Simulation summary

When Zn on Ca's site in petedunnite (CaZnSi2O6) (space group C2/c) (in the growth that favours it most) is calculated with r2SCAN with HSE06 band edges, the ΔH_f (E_F = E_VBM + E_g/2) is 0.44 eV.

We ran r2SCAN with HSE06 band edges on nitrogen replacing phosphorus in alpha-CdP₂ (4a site at x = 0.01, y = 0.73, z = 0.15, growth conditions giving the lowest defect formation energy) and found that its ΔH_f (E_F = E_VBM + E_g/2) is 1.82 eV.

We ran r2SCAN+rVV10 with HSE06 band edges on iron replacing germanium in monoclinic BaGeSiS₄ (space group P2₁/m) (in the growth environment that most promotes this defect) and found that its ΔH_f (E_F = E_VBM + E_g/2) is 0.81 eV.

We ran r2SCAN with HSE06 band edges on Cr on Ga's site in CuPt-ordered InGaP2 (space group R3m) (in the growth that favours it most) and found that its ΔH_f (E_F = E_VBM + E_g/2) is 1.29 eV.

We ran r2SCAN+rVV10 with HSE06 band edges on La on Sr's site in SrMg2Bi2 (space group P-3m1) (in the growth that favours it most) and found that its ΔH_f (E_F = E_VBM + E_g/2) is -0.20 eV.

We ran r2SCAN with HSE06 band edges on an aluminum antisite on the arsenic site in monoclinic Ca₃Al₂As₄ (calcium aluminum arsenide) (space group C2/c) (Wyckoff site 8f, x = 0.11, y = 0.33, z = 0.48, optimal growth conditions for forming this defect) and found that its ΔH_f (E_F = E_VBM + E_g/2) is 2.13 eV.

We ran r2SCAN with HSE06 band edges on hydrogen in an interstitial position in witherite (BaCO₃) (space group Pnma) (in the growth environment that most promotes this defect) and found that its ΔH_f (E_F = E_VBM + E_g/2) is 1.99 eV.

When zinc replacing indium in corundum-type In₂O₃ (space group R3̄c) (in the growth environment that most promotes this defect) is calculated with r2SCAN with HSE06 band edges, the ΔH_f (E_F = E_VBM + E_g/2) is 1.90 eV.